Calculated properties

r2SCAN+U predicts that KCrO2 (R-3m, no. 166) (300 K) has a median speed of the phonons responsible for heat conduction along the easiest heat-flow direction of 3.0 km/s and a median lifetime of phonons carrying heat along the best-conducting direction of 6.2 ps.